{"formula": "Ba2ScSbO6", "sg": "Fm-3m", "case": "Ba on Sc's site", "xc": "r²SCAN with HSE06 band edges", "remark": "further charges may be stable", "unpaired electrons (charge 0)": 1, "unpaired electrons (charge -1)": 0.00}
{"formula": "CuBe₄N₃", "sg": "R3̄m", "case": "gap: HSE06, wavelength: 589, thickness: 500", "xc": "r²SCAN+rVV10 with independent particles and HSE06's gap", "spread of the onset of absorption between polarisations [eV]": 0.53, "absorption coefficient at 589 nm [per μm]": 0.00, "limiting solar efficiency of a film 500 nm thick [%]": 15.5, "electronic permittivity by independent particles": 6.39}
{"formula": "ScCoNi2Ga4", "sg": "R-3m", "xc": "r²SCAN+SOC", "spin magnetisation [T]": 0.14}
{"formula": "ScVAu₄", "sg": "P4/mmm", "xc": "r²SCAN+SOC", "orbital moments (spins along a, V) [μB]": -0.042}
{"formula": "MgAl2O4", "sg": "R3m", "xc": "DFT-r2SCAN", "density [g/cm³]": 3.56, "energy above competing phases [meV/atom]": 27, "cohesive energy [eV/atom]": 6.12, "expt.": "MgAl2O4 (Fd-3m): density = 3.582 g/cm³ (298 K), cohesive energy = 6.101 eV per atom"}
{"formula": "PuTe3", "sg": "Cmcm", "xc": "r²SCAN+rVV10", "nearest neighbours (Te–Te) [Å]": 3.08, "nearest neighbours (Pu–Te) [Å]": 3.20}
{"formula": "MgMnSi", "sg": "P4/nmm", "case": "(100) facet, 7.6 Å slab", "xc": "HSEsol", "remark": "doubtful: it includes the strain energy of another functional's geometry", "surface energy [J/m²]": 1.34}
{"formula": "CsLiReCl6", "sg": "P312", "xc": "r²SCAN+rVV10 shifted to the HSE06 gap", "refractive index at 589 nm (across c)": 1.80, "refractive index at 589 nm (along c)": 1.79}
{"formula": "SrPtF₆", "sg": "R3̄m", "xc": "r²SCAN shifted to the HSE06 gap", "onset of direct absorption at 1 per μm [eV]": 5.01, "calculated onset above band gap [eV]": 0.21, "onset of direct absorption at 10 per μm [eV]": 7.07, "direct absorption at 589 nm [per μm]": 0.00, "efficiency of an ideal solar cell 0.5 μm thick by direct absorption [%]": 0.0}
{"formula": "Na₃BO₃", "sg": "P2₁/c", "case": "calculated at 300 K", "xc": "DFT-r2SCAN", "lattice thermal conductivity (a) [W/(m K)]": 2.0, "lattice thermal conductivity (b) [W/(m K)]": 1.6, "lattice thermal conductivity (c) [W/(m K)]": 1.9}
{"formula": "BaZnSi₃O₈", "sg": "P1̄", "xc": "DFT-r2SCAN", "elastic constant (C44) [GPa]": 39.7, "elastic constant (C55) [GPa]": 21.8, "elastic constant (C66) [GPa]": 25.9, "elastic constant (C14) [GPa]": 0.4, "elastic constant (C15) [GPa]": 11.5, "elastic constant (C16) [GPa]": -14.3}
{"formula": "ScNb6Sn5", "sg": "R-3m", "xc": "DFT-r2SCAN", "absorption of a small sphere in water (400 to 700 nm) [μm²/μm³]": 12, "absorption of a small sphere in water (700 to 1350 nm) [μm²/μm³]": 4.8}
{"formula": "ordered ferroelectric Hf₀.₅Zr₀.₅O₂", "case": "diffusion of interstitial Ag, singly positive", "xc": "DFT-HSE06", "remark": "this method missed its lab check", "migration barrier (along [1 0 0]) [eV]": 1.22}
{"formula": "ordered Mg₀.₅Cd₀.₂₅Hg₀.₂₅Se", "sg": "I4̄", "xc": "DFT (LDA)", "calculated smallest direct gap [eV]": 0.898}
{"formula": "BiCuW2O8", "sg": "P-1", "xc": "r²SCAN shifted to the HSE06 gap+SOC", "refractive index at long wavelengths": 2.43, "electronic permittivity": 5.88, "refractive index at 589 nm": 2.75, "birefringence at long wavelengths": 0.373, "birefringence at 589 nm": 0.641, "onset of direct absorption at 1 per μm [eV]": 2.04}
{"formula": "Fe₆WO₁₂", "sg": "R3̄", "xc": "DFT-HSE06", "calculated least direct gap [eV]": 3.23}
{"formula": "antifluorite Mg₂Si(110) deposited on tetragonal Ba₂ZnN₂(110)", "xc": "r²SCAN+rVV10 with HSE06 band edges", "valence offset (film less substrate) [eV]": 1.02, "conduction offset (film less substrate) [eV]": 0.376}
{"formula": "Y₂Co₂Al", "sg": "C2/c", "xc": "DFT-r2SCAN", "plasma frequency [eV]": 1.81, "rms Fermi velocity [×10⁵ m/s]": 1.88, "resistivity times mean free path [×10⁻¹⁶ Ω m²]": 30.6, "lowest plasma frequency [eV]": 1.48, "highest plasma frequency [eV]": 2.19, "resistivity times mean free path along best axis [×10⁻¹⁶ Ω m²]": 22.2}
{"formula": "LaBiO₄", "sg": "I4₁/a", "xc": "r²SCAN+SOC", "undoped Seebeck coefficient (900 K) [μV/K]": -806}
{"formula": "ZrO₂", "sg": "P4₂/nmc", "case": "La_Zr defect", "xc": "r²SCAN with HSE06 band edges", "transition level above valence band (0/-1) [eV]": 0.93}
{"formula": "K₃NdP₂S₈", "sg": "P2₁/c", "xc": "r²SCAN+rVV10", "mean Bader charge (K) [e]": 0.85, "mean Bader charge (Nd) [e]": 1.97, "mean Bader charge (P) [e]": 1.65, "mean Bader charge (S) [e]": -0.98}
{"formula": "TiAg₄", "sg": "I4/m", "xc": "DFT-r2SCAN", "volume [Å³ per atom]": 17.0}
{"formula": "AcNpTiO₆", "sg": "P312", "xc": "DFT-HSE06", "calculated band gap [eV]": 2.94}
{"formula": "Mg₂Pd₂Au₇", "sg": "Immm", "xc": "DFT-r2SCAN", "mean interband ε2 from 800 to 2500 nm": 31}
{"formula": "monoclinic LiYO₂", "sg": "P2₁/c", "xc": "DFT-HSE06", "calculated least direct gap [eV]": 5.80, "calculated band gap with spin-orbit coupling [eV]": 5.79}
{"formula": "PtIn₆Ge₂O₉", "sg": "Fm3̄m", "case": "holes", "xc": "HSE06+SOC", "Seebeck coefficient at 300 K (doping 1e+18 per cm³) [μV/K]": 700, "Seebeck coefficient at 300 K (doping 1e+19 per cm³) [μV/K]": 502, "Seebeck coefficient at 300 K (doping 1e+20 per cm³) [μV/K]": 308, "Seebeck coefficient at 300 K (doping 1e+21 per cm³) [μV/K]": 138}
{"formula": "YbCuSb₂", "sg": "P4/nmm", "xc": "DFT-r2SCAN", "permittivity at 633 nm (ε1)": -4.8, "permittivity at 633 nm (ε2)": 6.6}
{"formula": "ordered Cs₀.₅Rb₀.₅NaZrO₃", "sg": "Amm2", "xc": "DFT-PBEsol", "remark": "doubtful", "hole mass (harmonic mean over directions) [m_e]": 1.734}
{"formula": "PtSnSe", "sg": "Pca2₁", "case": "calculated at 600 K", "xc": "DFT-r2SCAN", "median free path (heat carriers) [nm]": 55, "median speed (heat carriers) [km/s]": 2.2, "median lifetime (heat carriers) [ps]": 23}
{"formula": "Bi2Si2O7", "sg": "C2/m", "case": "Si vacancy", "xc": "r²SCAN with HSE06 band edges", "unpaired electrons (charge +3)": 1, "unpaired electrons (charge +2)": 0.00, "unpaired electrons (charge +1)": 1, "unpaired electrons (charge -1)": 1, "unpaired electrons (charge -2)": 0.00, "unpaired electrons (charge -4)": 0.00}
{"formula": "Nb₄GaC₃", "sg": "P6₃/mmc", "case": "under biaxial strain of -0.8% in the (0001) plane", "xc": "DFT-r2SCAN", "volume [Å³ per atom]": 12.8}
{"formula": "BaNp₂F₈", "sg": "C2/m", "xc": "r²SCAN+U", "field gradient Vzz (Ba) [×10²¹ V/m²]": 7.12, "field gradient's asymmetry (Ba)": 0.26, "quadrupole coupling size (Ba) [MHz]": 40.6, "highest NQR line (Ba) [MHz]": 20.6}